Computed values

Task: estimate the PBE+U result for Ca₃Ir₂CrO₉ (space group Cmcm, orthorhombic) (remark: another spin order may be lower).
Answer: net magnetic moment 2.65 μB per formula unit

Task: estimate the LDA result for FeNiTe (space group P3̄m1, trigonal).
Answer: net magnetic moment 2.31 μB per formula unit

Task: estimate the rev-vdW-DF2 result for FeNbTe₄ (space group P2/m, monoclinic) (remark: another spin order may be lower).
Answer: net magnetic moment 0.62 μB per formula unit

Task: estimate the r2SCAN result for LaNiB (space group P63/mmc).
Answer: net magnetic moment 0.00 μB per formula unit